Compound & Symmetry & expt. & Theory & Remark & Result \\
\hline
monoclinic Cs$_3$CrO$_4$ & No. 5 & - & r2SCAN+U & - & ΔE$_{hull}$ 33 meV/atom; density 4.51 g/cm3 \\
CoInTiTe3 & P21/m & - & r2SCAN+rVV10 & - & ΔE$_{hull}$ 122 meV/atom; atomisation energy per atom 3.78 eV atom⁻¹; density 6.40 g/cm3; ΔH$_f$ (incl. SOC) -0.431 eV atom⁻¹ \\
trigonal (CH$_3$NH$_3$)$_2$KRuBr$_6$ & No. 164 & - & r2SCAN+rVV10 & - & ΔE$_{hull}$ 54 meV/atom; atomisation energy per atom 3.43 eV atom⁻¹; density 3.22 g/cm3 \\
rhombohedral NaLiSr$_2$Br$_6$ & No. 146 & - & r2SCAN+rVV10 & - & ΔE$_{hull}$ 47 meV/atom; atomisation energy per atom 3.67 eV atom⁻¹; density 3.66 g/cm3 \\
triclinic C$_{24}$H$_{20}$Cl$_2$N$_4$ & No. 2 & - & r2SCAN+rVV10 & - & ΔE$_{hull}$ 251 meV/atom; atomisation energy per atom 5.09 eV atom⁻¹; density 1.50 g/cm3 \\
monoclinic NbVO$_4$ & No. 5 & - & r2SCAN+U & - & ΔE$_{hull}$ 62 meV/atom; density 4.70 g/cm3 \\
cubic Cs$_2$KIrCl$_6$ & No. 225 & - & r2SCAN+rVV10 & - & ΔE$_{hull}$ 0.0 meV/atom; atomisation energy per atom 3.55 eV atom⁻¹; density 4.03 g/cm3; ΔH$_f$ (incl. SOC) -1.765 eV atom⁻¹ \\
monoclinic Rb$_2$TlBiBr$_6$ & No. 14 & - & r2SCAN+rVV10 & - & ΔE$_{hull}$ 18 meV/atom; atomisation energy per atom 2.89 eV atom⁻¹; density 4.74 g/cm3; ΔH$_f$ (incl. SOC) -1.289 eV atom⁻¹ \\
triclinic ScSe$_2$Br$_2$ & No. 2 & - & r2SCAN+rVV10 & - & ΔE$_{hull}$ 90 meV/atom; atomisation energy per atom 3.80 eV atom⁻¹; density 4.14 g/cm3 \\
monoclinic MnGa$_2$I$_2$Cl$_6$ & No. 12 & - & r2SCAN+U+rVV10 & - & ΔE$_{hull}$ 5 meV/atom; density 3.35 g/cm3; ΔH$_f$ (incl. SOC) -1.205 eV atom⁻¹ \\
BaGaO(BO3) & Pccn & - & r²SCAN & - & ΔE$_{hull}$ 2 meV/atom; atomisation energy per atom 5.88 eV atom⁻¹; density 4.26 g/cm3 \\
trigonal KHgScF$_6$ & No. 163 & - & r²SCAN & - & ΔE$_{hull}$ 54 meV/atom; atomisation energy per atom 4.26 eV atom⁻¹; density 4.18 g/cm3; ΔH$_f$ (incl. SOC) -3.078 eV atom⁻¹ \\
triclinic Tm$_4$(Te$_4$O$_{10}$)(SO$_4$)$_4$ & No. 2 & - & r²SCAN & 4f levels left out & ΔE$_{hull}$ 0.0 meV/atom; density 5.16 g/cm3; ΔH$_f$ (incl. SOC) -2.120 eV atom⁻¹ \\
tetragonal manganese gallium oxide & No. 82 & - & r2SCAN+U & - & ΔE$_{hull}$ 113 meV/atom; density 4.52 g/cm3 \\
Ba2TmMoO6 & I4/mmm & - & r2SCAN+U & 4f levels left out & ΔE$_{hull}$ 0.0 meV/atom; density 7.24 g/cm3; total magnetization excluding 4f moments 0.00 μB per formula unit \\
monoclinic Rb$_2$ThUN$_4$ & No. 10 & - & r²SCAN & - & ΔE$_{hull}$ 1 meV/atom; atomisation energy per atom 5.18 eV atom⁻¹; density 7.56 g/cm3; ΔH$_f$ (incl. SOC) -1.199 eV atom⁻¹ \\
triclinic SrLa$_3$Ti$_4$O$_{12}$ & No. 1 & - & r2SCAN+U & - & ΔE$_{hull}$ 0.0 meV/atom; density 5.92 g/cm3 \\
tetragonal BeAl$_2$Se$_4$ & No. 82 & - & r²SCAN & - & ΔE$_{hull}$ 0.0 meV/atom; atomisation energy per atom 4.01 eV atom⁻¹; density 4.01 g/cm3 \\
LaPdIrO6 & P-31c & - & r²SCAN & - & ΔE$_{hull}$ 19 meV/atom; atomisation energy per atom 5.12 eV atom⁻¹; density 7.27 g/cm3; ΔH$_f$ (incl. SOC) -1.548 eV atom⁻¹ \\
W3MoTe6Se2 & P-6m2 & - & r2SCAN+rVV10 & - & ΔE$_{hull}$ 59 meV/atom; atomisation energy per atom 4.53 eV atom⁻¹; density 8.94 g/cm3; ΔH$_f$ (incl. SOC) -0.205 eV atom⁻¹ \\
cubic Ba$_2$TmNbO$_6$ & No. 225 & - & r²SCAN & 4f levels left out & ΔE$_{hull}$ 0.0 meV/atom; density 7.10 g/cm3 \\
tetragonal NaAcOSe & No. 129 & - & r²SCAN & - & ΔE$_{hull}$ 16 meV/atom; atomisation energy per atom 5.05 eV atom⁻¹; density 6.28 g/cm3; ΔH$_f$ (incl. SOC) -2.558 eV atom⁻¹ \\
triclinic C$_{16}$H$_{15}$N$_2$O$_3$P & No. 2 & - & r2SCAN+rVV10 & - & ΔE$_{hull}$ 192 meV/atom; atomisation energy per atom 5.12 eV atom⁻¹; density 1.49 g/cm3 \\
tetragonal NaSrNb$_2$O$_6$F & No. 119 & - & r²SCAN & - & ΔE$_{hull}$ 16 meV/atom; atomisation energy per atom 6.15 eV atom⁻¹; density 4.23 g/cm3 \\
orthorhombic Ca(VO)$_2$(PO$_4$)$_2$ & No. 43 & - & r2SCAN+U & - & ΔE$_{hull}$ 0.0 meV/atom; density 3.63 g/cm3 \\
triclinic C$_{10}$H$_6$CuN$_6$O$_8$ & No. 2 & - & r2SCAN+rVV10 & - & ΔE$_{hull}$ 438 meV/atom; atomisation energy per atom 4.98 eV atom⁻¹; density 2.08 g/cm3 \\
rhombohedral K$_3$MgIn$_3$Cl$_8$ & No. 166 & - & r2SCAN+rVV10 & - & ΔE$_{hull}$ 86 meV/atom; atomisation energy per atom 3.25 eV atom⁻¹; density 2.69 g/cm3 \\
LiCuMgF6 & P42nm & - & r²SCAN & - & ΔE$_{hull}$ 0.0 meV/atom; atomisation energy per atom 4.13 eV atom⁻¹; density 3.71 g/cm3 \\
Fe2Ti3P6O24Te & P1 & - & r2SCAN+U & - & ΔE$_{hull}$ 89 meV/atom; density 3.51 g/cm3; ΔH$_f$ (incl. SOC) -2.460 eV atom⁻¹ \\
Cu(OH)Cl & P21/c & Cu(OH)Cl (hexagonal): density 3.78 g/cm³ & r2SCAN+rVV10 & - & ΔE$_{hull}$ 0.0 meV/atom; atomisation energy per atom 3.58 eV atom⁻¹; density 3.84 g/cm3 \\
CdGa2I2Br2 & C2/m & - & r2SCAN+rVV10 & - & ΔE$_{hull}$ 91 meV/atom; atomisation energy per atom 2.47 eV atom⁻¹; density 4.87 g/cm3; ΔH$_f$ (incl. SOC) -0.566 eV atom⁻¹ \\
RbAgSb2S4 & C2/c & - & r2SCAN+rVV10 & - & ΔE$_{hull}$ 10 meV/atom; atomisation energy per atom 3.30 eV atom⁻¹; density 4.21 g/cm3; ΔH$_f$ (incl. SOC) -0.555 eV atom⁻¹ \\